Simulation summary

1. Mn3Pt (space group Pm-3n): TM (remark: doubtful) formation energy from the elements 0.05 eV/atom
2. Li4SrP2 (space group R-3m): r2SCAN formation energy from the elements -0.96 eV/atom
3. PbGeSeO6 (space group P312): HSE06 formation energy from the elements -1.13 eV/atom
4. ordered V3Sn0.25Ge0.75 (space group Pmmm): r2SCAN formation energy from the elements -0.30 eV/atom
5. BeLi2F4 (space group I-42m): PBEsol+D3(BJ) (remark: doubtful: it includes the strain energy of another functional's geometry) formation energy from the elements -2.97 eV/atom; vs expt.: BeLi2F4 (R-3): formation enthalpy = -544.25 kcal/mol (298 K)
6. AgCu3Pt2 (space group P3m1): SCAN formation energy from the elements -0.10 eV/atom
7. Pb2Sn2Se3Te (space group P4mm): HSE06 (remark: doubtful: it includes the strain energy of another functional's geometry) formation energy from the elements -0.44 eV/atom
8. NaLiY2F8 (space group Cmcm): r2SCAN formation energy from the elements -4.02 eV/atom
9. Sb3S4 (space group R-3m): LDA formation energy from the elements -0.22 eV/atom
10. TiNb2V9B8C4 (space group Cmmm): r2SCAN formation energy from the elements -0.81 eV/atom
11. La3Ru2Pb3 (space group C2/m): PBEsol formation energy from the elements -0.43 eV/atom
12. V3RhIr2 (space group P4/mmm): r2SCAN formation energy from the elements -0.51 eV/atom
13. Ti3Ru2Au (space group P4/mmm): PET-OMAD-S (machine-learned potential) formation energy from the elements -0.58 eV/atom
14. MgSnBi2 (space group I-42d): HSE06 (remark: doubtful: it includes the strain energy of another functional's geometry) formation energy from the elements -0.06 eV/atom
15. Lu15AgBi16O48 (space group P1): HSEsol formation energy from the elements -2.30 eV/atom
16. NaYTe2 (space group R-3m): r2SCAN+rVV10 formation energy from the elements -1.58 eV/atom
17. Li2WO3(TeO3) (space group P21/c): HSE06 formation energy from the elements -1.88 eV/atom
18. MoNBr3 (space group P-1): r2SCAN+rVV10 formation energy from the elements -0.53 eV/atom
19. Li2LuCu2Te4 (space group P-3m1): r2SCAN+D4 formation energy from the elements -0.85 eV/atom
20. FeCr2Se4 (space group C2/m): r2SCAN formation energy from the elements -0.69 eV/atom
21. MgMo2O2(PO4)2 (space group P1): r2SCAN+U formation energy from the elements -2.35 eV/atom
22. francisite (BiCu3O2(SeO3)2Cl): PBEsol formation energy from the elements -0.83 eV/atom
23. Au3Ge (space group Pm-3m): r2SCAN formation energy from the elements 0.17 eV/atom
24. RbAlAsH (space group P3m1): RPA@r2SCAN formation energy from the elements -0.60 eV/atom